{"compound": "CsTaAs₂", "space_group": "I-42d, no. 122", "method": "DFT (LDA)", "lowest ω_opt(Γ) (< 0 if imaginary) [cm-1]": -27.86}